{"compound": "Y4Ga12Sn", "space_group": "Im-3m", "system": "Sn-119 Mossbauer data", "method": "r2SCAN", "isomer shift (IS) at the Sn site relative to CaSnO3 or SnO2 [mm/s]": 2.12, "Sn Mössbauer ΔE_Q [mm/s]": 0.00}
{"compound": "Ba3In2Sn2", "space_group": "Immm", "system": "Sn-119 Mossbauer data", "method": "r2SCAN", "isomer shift (IS) at the Sn site relative to CaSnO3 or SnO2 [mm/s]": 1.97, "Sn Mössbauer ΔE_Q [mm/s]": 0.92, "main component V_zz of the EFG tensor at Sn [×10²¹ V/m²]": -10.4, "tin electric field gradient (EFG) asymmetry parameter": 0.60}
{"compound": "MoPd6Sn", "space_group": "P4/mmm", "system": "Sn-119 Mossbauer data", "method": "r2SCAN", "isomer shift (IS) at the Sn site relative to CaSnO3 or SnO2 [mm/s]": 1.63, "Sn Mössbauer ΔE_Q [mm/s]": 0.07, "main component V_zz of the EFG tensor at Sn [×10²¹ V/m²]": -0.81, "tin electric field gradient (EFG) asymmetry parameter": 0.00}
{"compound": "Cu3Sn", "space_group": "Pm-3m", "system": "Sn-119 Mossbauer data", "method": "r2SCAN", "isomer shift (IS) at the Sn site relative to CaSnO3 or SnO2 [mm/s]": 1.58, "Sn Mössbauer ΔE_Q [mm/s]": 0.00}
{"compound": "Hf2Rh2Sn", "space_group": "P4/mbm", "system": "Sn-119 Mossbauer data", "method": "r2SCAN", "isomer shift (IS) at the Sn site relative to CaSnO3 or SnO2 [mm/s]": 1.63, "Sn Mössbauer ΔE_Q [mm/s]": -0.73, "main component V_zz of the EFG tensor at Sn [×10²¹ V/m²]": 8.75, "tin electric field gradient (EFG) asymmetry parameter": 0.00}
{"compound": "Pd8Sn2Bi", "space_group": "Immm", "system": "Sn-119 Mossbauer data", "method": "r2SCAN", "isomer shift (IS) at the Sn site relative to CaSnO3 or SnO2 [mm/s]": 1.55, "Sn Mössbauer ΔE_Q [mm/s]": 0.30, "main component V_zz of the EFG tensor at Sn [×10²¹ V/m²]": 3.15, "tin electric field gradient (EFG) asymmetry parameter": 0.99}
{"compound": "BaSnTe2", "space_group": "P21/c", "system": "119Sn Mössbauer spectrum", "method": "r²SCAN+rVV10", "isomer shift (IS) at the Sn site relative to CaSnO3 or SnO2 [mm/s]": 3.03, "Sn Mössbauer ΔE_Q [mm/s]": 1.06, "main component V_zz of the EFG tensor at Sn [×10²¹ V/m²]": -12.1, "tin electric field gradient (EFG) asymmetry parameter": 0.61}
{"compound": "Rh2SnSb", "space_group": "Pmc2_1", "system": "Sn-119 Mossbauer data", "method": "r2SCAN", "isomer shift (IS) at the Sn site relative to CaSnO3 or SnO2 [mm/s]": 1.74, "Sn Mössbauer ΔE_Q [mm/s]": -0.90, "main component V_zz of the EFG tensor at Sn [×10²¹ V/m²]": 9.97, "tin electric field gradient (EFG) asymmetry parameter": 0.76}
{"compound": "MgFeSnF6", "space_group": "C2", "system": "Sn-119 Mossbauer data", "method": "r2SCAN", "isomer shift (IS) at the Sn site relative to CaSnO3 or SnO2 [mm/s]": 4.50, "Sn Mössbauer ΔE_Q [mm/s]": -0.12, "main component V_zz of the EFG tensor at Sn [×10²¹ V/m²]": 1.46, "tin electric field gradient (EFG) asymmetry parameter": 0.38}
{"compound": "Mg3Zn8Sn", "space_group": "P3m1", "system": "Sn-119 Mossbauer data", "method": "r2SCAN", "isomer shift (IS) at the Sn site relative to CaSnO3 or SnO2 [mm/s]": 2.63, "Sn Mössbauer ΔE_Q [mm/s]": -0.05, "main component V_zz of the EFG tensor at Sn [×10²¹ V/m²]": 0.65, "tin electric field gradient (EFG) asymmetry parameter": 0.00}
{"compound": "Ti2NbSnN", "space_group": "Cmcm", "system": "Sn-119 Mossbauer data", "method": "r2SCAN", "isomer shift (IS) at the Sn site relative to CaSnO3 or SnO2 [mm/s]": 1.66, "Sn Mössbauer ΔE_Q [mm/s]": -1.67, "main component V_zz of the EFG tensor at Sn [×10²¹ V/m²]": 19.8, "tin electric field gradient (EFG) asymmetry parameter": 0.34}
{"compound": "Ba3Pd4Sn2", "space_group": "C2/m", "system": "119Sn Mössbauer spectrum", "method": "r2SCAN", "isomer shift (IS) at the Sn site relative to CaSnO3 or SnO2 [mm/s]": 1.89, "Sn Mössbauer ΔE_Q [mm/s]": -0.57, "main component V_zz of the EFG tensor at Sn [×10²¹ V/m²]": 6.04, "tin electric field gradient (EFG) asymmetry parameter": 0.93}
{"compound": "Er2Ni2Sn", "space_group": "P4/mbm", "system": "119Sn Mössbauer spectrum", "method": "r2SCAN", "isomer shift (IS) at the Sn site relative to CaSnO3 or SnO2 [mm/s]": 1.71, "Sn Mössbauer ΔE_Q [mm/s]": -0.86, "main component V_zz of the EFG tensor at Sn [×10²¹ V/m²]": 10.4, "tin electric field gradient (EFG) asymmetry parameter": 0.00}
{"compound": "La6FeSn2", "space_group": "Fm-3m", "system": "Sn-119 Mossbauer data", "method": "r2SCAN", "isomer shift (IS) at the Sn site relative to CaSnO3 or SnO2 [mm/s]": 1.78, "Sn Mössbauer ΔE_Q [mm/s]": 0.00}
{"compound": "SnSe2 (tin diselenide)", "space_group": "I-42d", "system": "Sn-119 Mossbauer data", "method": "r²SCAN+rVV10", "isomer shift (IS) at the Sn site relative to CaSnO3 or SnO2 [mm/s]": 1.57, "Sn Mössbauer ΔE_Q [mm/s]": -0.12, "main component V_zz of the EFG tensor at Sn [×10²¹ V/m²]": 1.40, "tin electric field gradient (EFG) asymmetry parameter": 0.00}
{"compound": "Mg5Au3Sn", "space_group": "P6_3/mcm", "system": "Sn-119 Mossbauer data", "method": "r2SCAN", "isomer shift (IS) at the Sn site relative to CaSnO3 or SnO2 [mm/s]": 2.55}
{"compound": "Rb4SnSiS6", "space_group": "Cm", "system": "Sn-119 Mossbauer data", "method": "r²SCAN+rVV10", "isomer shift (IS) at the Sn site relative to CaSnO3 or SnO2 [mm/s]": 1.27, "Sn Mössbauer ΔE_Q [mm/s]": 1.29, "main component V_zz of the EFG tensor at Sn [×10²¹ V/m²]": -13.8, "tin electric field gradient (EFG) asymmetry parameter": 0.91}
{"compound": "Mg3Pd2Sn", "space_group": "P4/mmm", "system": "Sn-119 Mossbauer data", "method": "r2SCAN", "isomer shift (IS) at the Sn site relative to CaSnO3 or SnO2 [mm/s]": 2.39, "Sn Mössbauer ΔE_Q [mm/s]": 0.50, "main component V_zz of the EFG tensor at Sn [×10²¹ V/m²]": -6.02, "tin electric field gradient (EFG) asymmetry parameter": 0.00}
{"compound": "AgCuCdSnSe4", "space_group": "I-4", "system": "Sn-119 Mossbauer data", "method": "r²SCAN+rVV10", "isomer shift (IS) at the Sn site relative to CaSnO3 or SnO2 [mm/s]": 1.82, "Sn Mössbauer ΔE_Q [mm/s]": -0.12, "main component V_zz of the EFG tensor at Sn [×10²¹ V/m²]": 1.47, "tin electric field gradient (EFG) asymmetry parameter": 0.00}
{"compound": "MgRh2SnO6", "space_group": "R3", "system": "Sn-119 Mossbauer data", "method": "r2SCAN", "isomer shift (IS) at the Sn site relative to CaSnO3 or SnO2 [mm/s]": 0.42, "Sn Mössbauer ΔE_Q [mm/s]": -0.43, "main component V_zz of the EFG tensor at Sn [×10²¹ V/m²]": 5.22, "tin electric field gradient (EFG) asymmetry parameter": 0.00}
{"compound": "Pt6CuSn", "space_group": "P4/mmm", "system": "Sn-119 Mossbauer data", "method": "r2SCAN", "isomer shift (IS) at the Sn site relative to CaSnO3 or SnO2 [mm/s]": 1.33, "Sn Mössbauer ΔE_Q [mm/s]": -0.05, "main component V_zz of the EFG tensor at Sn [×10²¹ V/m²]": 0.56, "tin electric field gradient (EFG) asymmetry parameter": 0.00}
{"compound": "CoIrSn4", "space_group": "P4/mmm", "system": "119Sn Mössbauer spectrum", "method": "r2SCAN", "isomer shift (IS) at the Sn site relative to CaSnO3 or SnO2 [mm/s]": 1.74, "Sn Mössbauer ΔE_Q [mm/s]": -0.23, "main component V_zz of the EFG tensor at Sn [×10²¹ V/m²]": 2.64, "tin electric field gradient (EFG) asymmetry parameter": 0.63}
{"compound": "Sr3SnBi3", "space_group": "Pnma", "system": "119Sn Mössbauer spectrum", "method": "r²SCAN+rVV10", "isomer shift (IS) at the Sn site relative to CaSnO3 or SnO2 [mm/s]": 2.45, "Sn Mössbauer ΔE_Q [mm/s]": 0.69, "main component V_zz of the EFG tensor at Sn [×10²¹ V/m²]": -8.26, "tin electric field gradient (EFG) asymmetry parameter": 0.15}
{"compound": "V3Sn", "space_group": "Pm-3n", "system": "Sn-119 Mossbauer data", "method": "r2SCAN", "isomer shift (IS) at the Sn site relative to CaSnO3 or SnO2 [mm/s]": 1.44, "Sn Mössbauer ΔE_Q [mm/s]": -0.24, "main component V_zz of the EFG tensor at Sn [×10²¹ V/m²]": 2.90, "tin electric field gradient (EFG) asymmetry parameter": 0.00}